Calculated properties

HSE06+SOC gives mobile electrons in lutetium disilicate (C2/m) a Seebeck coefficient (1e+18 cm⁻³ doping, 300 K) of -397 uV/K, a Seebeck coefficient (1e+19 cm⁻³ doping, 300 K) of -207 uV/K and a Seebeck coefficient (1e+20 cm⁻³ doping, 300 K) of -65 uV/K. HSE06+SOC gives hole-type charge carriers in CaRu2As2 (I4/mmm) a Seebeck coefficient (1e+18 cm⁻³ doping, 300 K) of -1 uV/K, a Seebeck coefficient (1e+19 cm⁻³ doping, 300 K) of -1 uV/K, a Seebeck coefficient (1e+20 cm⁻³ doping, 300 K) of -1 uV/K and a Seebeck coefficient (1e+21 cm⁻³ doping, 300 K) of -1 uV/K. HSE06+SOC predicts that mobile electrons in Ca2PtO4 (Pbam) has a Seebeck coefficient (1e+18 cm⁻³ doping, 300 K) of -641 uV/K, a Seebeck coefficient (1e+19 cm⁻³ doping, 300 K) of -444 uV/K, a Seebeck coefficient (1e+20 cm⁻³ doping, 300 K) of -251 uV/K and a Seebeck coefficient (1e+21 cm⁻³ doping, 300 K) of -91 uV/K. r2SCAN+SOC gives mobile electrons in BGGSe (P1) a Seebeck coefficient (1e+18 cm⁻³ doping, 300 K) of -602 uV/K, a Seebeck coefficient (1e+19 cm⁻³ doping, 300 K) of -405 uV/K, a Seebeck coefficient (1e+20 cm⁻³ doping, 300 K) of -212 uV/K and a Seebeck coefficient (1e+21 cm⁻³ doping, 300 K) of -59 uV/K.